Simulation summary

Crystal  Space group  Theory  Remark  Result
Sc₂Hf₁₄Ga₅C₁₀Br  No. 187  r²SCAN  -  particle elongation (Gibbs–Wulff construction) 1
Ag₂MgSiS₄  No. 121  r²SCAN+rVV10  with most of the surface rearranged  particle elongation (Gibbs–Wulff construction) 1; Wulff shape flatness 1.12; largest {hkl} Wulff area fraction 41 %; area-weighted mean surface energy from the Wulff construction 0.62 J m⁻²; ΔEf (5 nm particle) -0.645 eV per atom; sphericity of the equilibrium crystal shape 0.95